Computed values

* Sc2Ir5Pt [#123]: r2SCAN total magnetic moment 0.00 μB per formula unit
* Ti6Fe15Si7 [#148]: r2SCAN (remark: the magnetic order is undecided) magnetic moment 4.00 μB/formula unit
* Pb2CrTaO6 [#148]: r2SCAN total spin moment 0.00 μB/formula unit
* La2W2C3 [C2/m]: r2SCAN total magnetic moment per formula unit 0.00 μ_B
* cobalt trifluoride (CoF3) [#12]: PBE+U magnetic moment 0.00 μB/formula unit
* InMn2Rh3 [#123]: vdW-DF2 (remark: another spin order may be lower) magnetic moment 8.55 μB per formula unit
* Ra2PtPuO6 [#225]: r2SCAN net magnetic moment 0.00 μB/formula unit
* PbCuF8 [P-1]: PBE magnetic moment per formula unit 0.00 μB
* Zr2Zn [I4/mmm]: PBEsol net moment 0.00 μB/formula unit
* Mg2Ni3O6 [#5]: r²SCAN+U (remark: the magnetic order is undecided) net moment 0.00 μB/formula unit
* PaNi2B2 [#15]: r2SCAN magnetic moment per formula unit 0.00 μB
* VCo3 [#139]: PBEsol (remark: another spin order may be lower) total spin moment 1.94 μB per formula unit
* Al2GeS [#115]: r2SCAN magnetic moment 0.00 μB per formula unit
* CoAu2CuIn [#156]: r2SCAN (remark: another spin order may be lower) magnetic moment 1.87 μB/formula unit
* CuGe2HfO5 [P3m1]: LAK net magnetic moment 0.09 μB/formula unit
* BiVP2Br2 [Pm]: LDA net moment per formula unit 0.00 μB
* La2VAlO6 [P4/mmm]: PBEsol (remark: another spin order may be lower) magnetic moment 1.78 μB/formula unit
* NiC2N2Se2 [#12]: mBJ (remark: another spin order may be lower) total magnetic moment 2.00 μB per formula unit
* UCuBi2 [#129]: PBEsol (remark: not the ground state) magnetic moment 2.40 μB/formula unit
* GaTe [R3m]: HSE06+D3 total magnetic moment 0.00 μB per formula unit
* beryllium metaphosphate (BeP2O6) [#14]: r²SCAN+rVV10 magnetic moment 0.00 μB/formula unit
* ScZrF7 [#102]: r2SCAN magnetic moment per formula unit 0.00 μB
* WFe3 [#225]: r2SCAN net magnetic moment 6.47 μB/formula unit
* Nd2IrAg [#11]: r2SCAN (remark: 4f moments left out) total magnetic moment 0.00 μB per formula unit
* Fe2Ir [#63]: PBEsol (remark: not the ground state; doubtful) net magnetic moment 0.05 μB/formula unit
* MnPtAsO6 [P-31c]: r2SCAN net magnetic moment 4.00 μB per formula unit
* K2LiAg3Sb2S8 [#81]: r2SCAN magnetic moment 0.00 μB/formula unit
* RbKSrWO5 [#129]: r2SCAN total spin moment per formula unit 0.00 μB
* Ti3O [#194]: r2SCAN total spin moment per formula unit 0.00 μB
* WCo7 [#225]: BEEF-vdW net moment 8.27 μB/formula unit
* YMn2SiP [I4mm]: TM (remark: another spin order may be lower) magnetic moment 3.83 μB/formula unit
* BaSnTeO6 [#149]: PBE net magnetic moment 0.00 μB/formula unit